DFT results

Compound & Space group & Case & Theory & Remark & Result & observed \\
\hline
Nb3Mo2C & Cmcm & - & DFT-r2SCAN & - & mass per unit volume 8.91 g/cm3; formation energy with respect to competing phases 226 meV/atom; E_coh per atom 6.49 eV/atom; DOS at the Fermi level 0.72 per eV per atom & - \\
Sr₂GaSi & Amm2 & - & DFT-r2SCAN & - & mass per unit volume 3.85 g/cm3; formation energy with respect to competing phases 3 meV/atom; E_coh per atom 3.31 eV/atom; DOS at the Fermi level 0.37 per eV per atom & - \\
TmCoC₂ & Amm2 & - & DFT-r2SCAN & - & mass per unit volume 9.17 g/cm3; formation energy with respect to competing phases -63 meV/atom; DOS at the Fermi level 0.36 per eV per atom & - \\
BaCoF₄ & Cmc2₁ & - & r²SCAN+U & - & mass per unit volume 5.04 g/cm3; formation energy with respect to competing phases 2 meV/atom & density = 4.98 g/cm³ (single crystal) \\
BiScIrO₆ & P2₁/c & - & r²SCAN+rVV10 & - & mass per unit volume 7.95 g/cm3; formation energy with respect to competing phases 34 meV/atom; E_coh per atom 5.29 eV/atom & - \\
a-Ta₀.₆₄La₀.₂₂Hf₀.₁₄Ox & - & - & r²SCAN+rVV10 & a learned potential made the glass & mass density ρm 7.795 g/cm3; Young's modulus 96.124 GPa; average coordination number of the cations 6.339; mean nearest-neighbour bond distance 2.145 Å; energy of formation from the elements -3.308 eV/atom & - \\
Ti3AlC4 & Pm-3m & - & DFT-r2SCAN & - & mass per unit volume 4.52 g/cm3; formation energy with respect to competing phases 233 meV/atom; E_coh per atom 6.56 eV/atom; DOS at the Fermi level 0.35 per eV per atom & - \\
ZrAuIn & F-43m & - & DFT-r2SCAN & - & mass per unit volume 9.90 g/cm3; formation energy with respect to competing phases -75 meV/atom; E_coh per atom 4.45 eV/atom & - \\
Cs₃SiB₁₁H₂ & I4mm & - & r²SCAN+rVV10 & - & mass per unit volume 3.76 g/cm3; formation energy with respect to competing phases 24 meV/atom; E_coh per atom 4.95 eV/atom & - \\
CuGeNbO5 & P21/c & no spin & DFT-r2SCAN & - & mass per unit volume 5.05 g/cm3; E_coh per atom 5.55 eV/atom & - \\
InGa₂PSb₂ & Cm & - & DFT-r2SCAN & - & mass per unit volume 5.307 g/cm3; mean nearest-neighbour (NN) spacing 2.508 Å; cell parameter a 14.16 Å; cell length b 4.256 Å; c lattice constant 6.050 Å; lattice parameter β (conventional cell) 114.9 ° & - \\
Rb₂TeO₃ & C2/m & - & DFT-r2SCAN & - & mass per unit volume 4.10 g/cm3 & - \\
HfAu₄Zn & Cmmm & - & DFT-PBEsol & - & mass per unit volume 16.73 g/cm3; mean nearest-neighbour (NN) spacing 2.808 Å; cell parameter a 4.851 Å; cell length b 8.680 Å; c lattice constant 4.864 Å; Zn-site bond length averaged over the 10 nearest neighbours 2.834 Å & - \\
Sr₂Nb₂O₇ & Cmcm & no spin & DFT-r2SCAN & - & mass per unit volume 5.10 g/cm3; E_coh per atom 6.50 eV/atom & Sr2Nb2O7 (Cmc21): density = 5.1 g/cm³ (X-ray density) \\
MgSe & I41md & - & r²SCAN+rVV10 & - & mass per unit volume 2.53 g/cm3; formation energy with respect to competing phases 463 meV/atom; E_coh per atom 3.27 eV/atom & MgSe (cubic): density = 4.2 g/cm³; MgSe (phase not stated): cohesive energy = 662 kJ/mol (heats of formation) \\
a-Ga–In–Se (13 at.% Ga, 8 at.% In and 79 at.% Se) & - & - & r²SCAN+rVV10 & a learned potential made the glass & dens. 4.65 g/cm3 & - \\
LiCrB₂O₅(OH) & C2 & - & r²SCAN+U & - & mass per unit volume 3.55 g/cm3; formation energy with respect to competing phases 101 meV/atom & - \\
InTiN₂ & P3 & - & DFT-r2SCAN & - & mass per unit volume 6.14 g/cm3; formation energy with respect to competing phases 97 meV/atom; E_coh per atom 5.11 eV/atom; DOS at the Fermi level 0.20 per eV per atom & - \\
TiSi₂O₆ & C2/c & - & r²SCAN+rVV10 & - & mass per unit volume 2.78 g/cm3; formation energy with respect to competing phases 65 meV/atom; E_coh per atom 6.59 eV/atom & - \\
Ca₃At₄I₂ & P-1 & - & HSE06+D3 & - & mass per unit volume 5.086 g/cm3; mean nearest-neighbour (NN) spacing 3.184 Å; cell parameter a 7.907 Å; cell length b 7.906 Å; c lattice constant 8.611 Å; mean interatomic distance between astatine and its 3 nearest neighbouring atoms 3.232 Å & - \\
TiTe₃ & P2₁/m & - & vdW-DF3-opt2 & - & mass per unit volume 6.70 g/cm3; formation energy with respect to competing phases 23 meV/atom; DOS at the Fermi level 0.39 per eV per atom & - \\
HfO₂ & Pnma & - & DFT-PBEsol & - & mass per unit volume 5.656 g/cm3; mean nearest-neighbour (NN) spacing 1.981 Å; cell parameter a 6.444 Å; cell length b 3.984 Å; c lattice constant 9.629 Å; Hf-site bond length averaged over the 5 nearest neighbours 2.024 Å & HfO2 (phase not stated): density = 10.2 g/cm³ \\
amorphous silicon tantalum lanthanum oxynitride (Si₀.₄₄Ta₀.₄La₀.₁₆O₁.₈₄₆N₀.₁₈₃) & - & - & a learned potential & - & ρ_mass 5.128 g/cm3; atomic number density 67.258 atoms/nm³; average coordination number of the cations 5.088 & - \\
Nd₂O₂Se & P-3m1 & - & DFT-r2SCAN & - & mass per unit volume 6.78 g/cm3; formation energy with respect to competing phases -119 meV/atom & - \\
Cs₅Cu₃Sn₂S₈ & P1 & - & r²SCAN+rVV10 & - & mass per unit volume 4.07 g/cm3; formation energy with respect to competing phases 62 meV/atom; E_coh per atom 3.57 eV/atom & - \\
W₃Ni₄Pt₂ & C2/m & - & DFT-r2SCAN & - & mass per unit volume 16.41 g/cm3; formation energy with respect to competing phases 20 meV/atom; E_coh per atom 6.14 eV/atom; DOS at the Fermi level 0.55 per eV per atom & - \\
Ni₁₅Zn₄As & P4/mmm & - & DFT-r2SCAN & - & mass per unit volume 9.14 g/cm3; formation energy with respect to competing phases 21 meV/atom; E_coh per atom 4.05 eV/atom; DOS at the Fermi level 0.62 per eV per atom & - \\
BaSrPd₂B₂N₂ & P4/nmm & - & DFT-r2SCAN & - & mass per unit volume 6.45 g/cm3; E_coh per atom 5.17 eV/atom; DOS at the Fermi level 0.089 per eV per atom & - \\
MgZnAl2Sb2Te2 & Pm & - & DFT-r2SCAN & - & mass per unit volume 4.40 g/cm3; E_coh per atom 3.01 eV/atom & - \\
Y5Ni2Bi & I4/mcm & - & DFT-r2SCAN & - & mass per unit volume 6.39 g/cm3; formation energy with respect to competing phases 24 meV/atom; E_coh per atom 4.50 eV/atom; DOS at the Fermi level 0.85 per eV per atom & - \\
WSn₄S₈Se₂ & P3m1 & - & r²SCAN+rVV10 & - & mass per unit volume 5.252 g/cm3; mean nearest-neighbour (NN) spacing 2.557 Å; cell parameter a 3.617 Å; c lattice constant 29.95 Å; W-site bond length averaged over the 6 nearest neighbours 2.534 Å & - \\
GdCrO3 & Pnma & - & r²SCAN+U+rVV10 & - & mass per unit volume 7.70 g/cm3; formation energy with respect to competing phases -94 meV/atom & density = 7.662 g/cm³ (perovskite, from unit-cell volume) \\